First-principles data

trigonal AlGaInSb3 (space group P3m1); PBE+D3; cell volume: 375.6 Å³; number of atoms in the cell: 12
Ni3Bi4 (space group C2/m); r²SCAN; cell volume: 301.8 Å³; number of formula units Z: 2; volume per atom: 21.56 Å³
monoclinic Ge5S6 (space group C2/m); PET-OMat-S (machine-learned potential); cell volume (22 atoms): 453.4 Å³
tetragonal ordered Ba0.5Sr0.5TiO3 (space group P4/mmm); rigid-ion Morse (force field); cell volume (10 atoms): 124.5 Å³; volume per atom: 12.45 Å³